formula  space group  theory  static index of refraction (electronic only)  ε$_{inf}$  589 nm refractive index  optical anisotropy Δn in the long-wavelength limit  refractive-index anisotropy at 589 nm  direct absorption onset at α = 1 μm⁻¹ [eV]
F$_3$NaTl$_2$  Immm, No. 71  r2SCAN+rVV10 shifted to the HSE06 gap  2.07  4.30  2.25  0.290  0.530  2.54